r²SCAN+U gives Al<sub>2</sub>Mn<sub>4</sub>B<sub>4</sub>O<sub>12</sub>Te (I-42m) a calculated density of 3.81 g/cm3 and an E<sub>compound</sub> − E<sub>competing</sub> phases of 9 meV/atom.
r²SCAN+rVV10 predicts that Al<sub>4</sub>CaSe<sub>7</sub> (Pmn2<sub>1</sub>) has an Al–Se nearest-neighbor distance of 2.36 Å and a Ca–Se nearest-neighbor distance of 2.88 Å.
r²SCAN+rVV10 predicts that C<sub>10</sub>H<sub>12</sub>N<sub>2</sub>O<sub>2</sub> (P-1) has a calculated energy band gap of 2.77 eV.
phonons alone in PBEsol, with the spins held in order, at 300 K gives Co<sub>3</sub>Fe<sub>2</sub>Mn (P-3m1) a ρ<sub>ph</sub>(300 K) of 5.03 μΩ-cm and an electron MFP for e-ph scattering ℓ<sub>e</sub>-ph(300 K) of 46.9 nm.
r2SCAN meta-GGA gives AuRhMgY (F-43m) a real permittivity ε′ at 633 nm of -6.1 and an imaginary part of the dielectric constant at a wavelength of 633 nm of 8.1.
r2SCAN meta-GGA gives PtNiLa<sub>2</sub>N (P4/mmm) an average volume of lanthanum atoms by Bader partitioning of 20.6 Å³, an average volume of nickel atoms by Bader partitioning of 15.6 Å³, an average volume of platinum atoms by Bader partitioning of 29.7 Å³ and an average volume of nitrogen atoms by Bader partitioning of 12.0 Å³.
rSCAN gives a sheet of VTeI (P21/m) (2 layers) a largest on-site spin moment of 2.121 μB.
r²SCAN+D4 gives rock-salt zinc oxide (Fm-3m) (uniaxial ε_[111] = -1.5%, ε<sub>⊥</sub> = 0) a minimum optical phonon frequency ω<sub>min</sub> at the Γ point (imaginary modes negative) of 258.9 cm^-1, a ⟨ε<sub>∞</sub>⟩ of 4.701, a zero-frequency electronic refractive index (directional average) of 2.168 and a n<sub>e</sub> − n<sub>o</sub> of -0.012. Measurements on unstrained ZnO (P63mc) find an electronic permittivity of 3.72. Measurements on unstrained ZnO (wurtzite, P63mc) find a refractive index of 2 (300 K). Measurements on unstrained ZnO (zincite, P63mc) find a size of the birefringence of 0.016 (at 589 nm, natural crystal, 99.63% ZnO).
r²SCAN+rVV10 gives F-43m GaN(111)A on 6H SiC(0001)B an ideal work of separation of 7.20 J/m2 and a minimum atom–atom distance between film and substrate of 1.88 Å.
r²SCAN+rVV10 with HSE06 band edges predicts that Si(100) [Fd-3m] on a CaP(10-10) [P-62m] substrate has a VBM of Si relative to CaP of -0.0278 eV and a CBM of Si relative to CaP of 0.0612 eV.
r2SCAN meta-GGA gives BeNaSb (P6<sub>3</sub>/mmc) (temp. 600 K) a lattice thermal conductivity along the a axis within a single 100 nm grain of 3.2 W/mK, an intragrain lattice thermal conductivity along b for a grain size of 100 nm of 3.2 W/mK and a phonon thermal conductivity in the c direction inside one 100 nm grain of 0.52 W/mK.
r²SCAN+U gives a configurationally random alloy of Mn<sub>0.5</sub>Ni<sub>0.5</sub>O (Fm-3m) a mean atomic volume of 10.0 Å3/atom.